First-principles data

Task: estimate the BEEF-vdW result for Ni5Ge in C2/m.
Answer: calculated Eg 0.00 eV

Task: estimate the DFT-r2SCAN result for Au₅Y₃ in P6̄2m, no. 189.
Answer: Im ε_inter at ħω = 0.5 eV 118, Im ε_inter at ħω = 0.75 eV 51, Im ε_inter at ħω = 1 eV 42, Im ε_inter at ħω = 1.25 eV 24, Im ε_inter at ħω = 1.5 eV 14 and Im ε_inter at ħω = 2 eV 8.8

Task: estimate the DFT-r2SCAN result for AlGa₂Sc₂ in Fdd2, no. 43.
Answer: Sc 3d PDOS per atom integrated over occupied states 1.8, normalized first moment of the occupied Sc 3d projected density of states about EF -1.53 eV, Ga 4s PDOS per atom integrated over occupied states 1.1, normalized first moment of the occupied Ga 4s projected density of states about EF -6.56 eV, Ga 4p PDOS per atom integrated over occupied states 2.5 and normalized first moment of the occupied Ga 4p projected density of states about EF -2.89 eV

Task: estimate the r²SCAN+U result for CeKBr₃ in C2/m, no. 12.
Answer: first-neighbor distance r(Ce–Br) 3.00 Å and first-neighbor distance r(K–Br) 3.28 Å